Calculated properties

| Formula | Functional | Interface energy E_int [J m-2] |
|---|---|---|
| Pt on an O-terminated diamond(100) substrate | DFT (r2SCAN) | 0.66 |
| LaIr5 on a CdZnTe2(110) substrate | DFT (r2SCAN) | -0.07 |
| ScAl3 on SiGe(110) | DFT (r2SCAN) | 0.62 |
| Zr5Si3 on a Si(111) substrate, with segregated Sn | DFT (r2SCAN) | 0.96 |
| Be2Fe on ZnO(000-1) | DFT (r2SCAN) | -2.39 |
| RhIn on a SiGe(100) substrate | DFT (r2SCAN) | 0.12 |
| BaSi on Si(001), with segregated As | DFT (r2SCAN) | 0.10 |
| Cu on an In2AsP(001) substrate | DFT (r2SCAN) | 0.916 |
| Ni3B on InAlAs2(001) | DFT (r2SCAN) | 1.26 |
| NbB2 on InAlAs2(001) | DFT (r2SCAN) | 1.49 |
| PtZn on a Si(110) substrate | DFT (r2SCAN) | 0.15 |
| TiZn3 on a GaN(10-10) substrate | DFT (r2SCAN) | 1.14 |
| Ni3Sn4 on a Si(100) substrate | DFT (r2SCAN) | 0.82 |
| Sc on a BP(110) substrate | DFT (r2SCAN) | -2.26 |
| ZrNi on a c-BN(001) substrate | DFT (r2SCAN) | 2.77 |
| MgGa2 on a Si(111) substrate | DFT (r2SCAN) | 0.62 |
| Hf2Ga3 on an InGaP2(001) substrate | DFT (r2SCAN) | 0.38 |
| Hf2Si on a Si(111) substrate, with segregated P | DFT (r2SCAN) | 0.73 |
| PtBi2 on 4H-SiC(000-1) | DFT (r2SCAN) | 1.30 |
| LaTe on a GaSb(100) substrate | DFT (r2SCAN) | -0.06 |
| TiN on a Cd2SeTe(001) substrate | DFT (r2SCAN) | 1.25 |
| Pd3B on a diamond(110) substrate | DFT (r2SCAN) | 4.38 |
| TiFe2 on a ZnO(0001) substrate | DFT (r2SCAN) | -2.29 |